First-principles data

We ran r2SCAN+rVV10 on Ge1 S3 Sn1 (P21/c) and found that its volume of the unit cell (Z = 4) is 490.0 Å³.